DFT results

Task: estimate the r²SCAN result for Ag3CuF6 (P21/c).
Answer: cell volume V 268.0 Å³ and number of formula units Z 2